Computed values

| compound | space group | functional | result |
|---|---|---|---|
| cubic lithium magnesium iridium hydride LiMgIrH6 | F-43m | r²SCAN | unit cell volume (Z = 4) 288.0 Å³; volume per atom 8.000 Å³ |
| tetragonal ZnSnTeO6 | P42nm | r²SCAN | unit-cell volume 205.6 Å³; number of formula units Z 2 |
| orthorhombic Y2RhAgAl4 intermetallic | Amm2 | r²SCAN | volume of the unit cell 307.7 Å³; number of atoms in the cell 16 |
| tetragonal tin titanium oxide Sn2TiO4 | P42/mbc | r²SCAN | cell volume V (28 atoms) 431.3 Å³; volume per atom 15.41 Å³ |
| kesterite CuAgZnSnS4 | - | PBEsol+D3(BJ)+U | volume of the unit cell (Z = 2) 319.6 Å³ |
| Cs2SnP2 | Ibam | HSE06 | unit cell volume 755.4 Å³; number of atoms in the cell 20; volume per atom 37.77 Å³ |
| monoclinic MgNi7B16O32 | C2 | r²SCAN+U | cell volume V 861.3 Å³; number of formula units Z 2 |
| TiFeIrIn | F-43m | r²SCAN+rVV10 | volume of the conventional unit cell 233.7 Å³; number of atoms in the cell 16; volume per atom 14.61 Å³ |
| orthorhombic Ta2W4GeB | Pmmm | r²SCAN | unit-cell volume (8 atoms) 119.8 Å³ |
| orthorhombic sodium gallium bromide NaGaBr4 | Cmcm | LDA | unit cell volume (Z = 4) 733.3 Å³ |
| monoclinic rubidium lanthanum lutetium telluride Rb2LaLuTe4 | P2/m | PBEsol | volume of the conventional unit cell (Z = 1) 298.2 Å³; volume per atom 37.28 Å³ |
| tetragonal magnesium scandium germanide Mg2ScGe | P4/mmm | rVV10 | unit cell volume (4 atoms) 78.87 Å³ |
| cubic PdAl2 intermetallic | Fm-3m | r²SCAN+D3(BJ)-ATM | unit-cell volume (Z = 4) 203.6 Å³ |
| monoclinic Hf3GeO8 | P2/m | PBE | unit cell volume (12 atoms) 145.1 Å³ |
| triclinic lithium tin vanadium oxide Li4Sn3V5O16 | P1 | r²SCAN+U+rVV10 | volume of the conventional unit cell (Z = 1) 299.6 Å³; volume per atom 10.70 Å³ |
| orthorhombic lutetium cobalt carbide LuCoC2 | Amm2 | PBE+D3 | volume of the conventional unit cell 89.36 Å³; number of atoms in the cell 8; volume per atom 11.17 Å³ |
| rhombohedral scandium aluminum nitride ScAlN2 | R-3m | PBEsol | cell volume V (hexagonal axes) 117.1 Å³; number of atoms in the cell 12; volume per atom 9.757 Å³ |
| tetragonal barium niobium oxide Ba2Nb5O9 | P4/mmm | r²SCAN | conventional cell volume (Z = 1) 213.9 Å³ |
| triclinic chromium niobium ruthenium selenide CrNbRuSe6 | P-1 | r²SCAN+rVV10 | unit cell volume (Z = 2) 383.6 Å³ |
| rhombohedral barium yttrium telluride BaYTe2 | R-3m | r²SCAN+rVV10 | unit cell volume (hexagonal axes, Z = 3) 416.8 Å³ |
| rhombohedral Ti4VCN4 | R3m | SCAN | unit cell volume (hexagonal axes) 282.0 Å³; number of atoms in the cell 30 |
| Cs3CuF6 | C2/m | PBE | conventional cell volume 431.6 Å³; number of atoms in the cell 20 |
| Li2PdBr4 | C2/m | r²SCAN+rVV10 | unit-cell volume 323.8 Å³; number of atoms in the cell 14 |
| tetragonal aluminum fluoride Al2F7 | I-4m2 | r²SCAN | volume of the unit cell (36 atoms) 449.3 Å³ |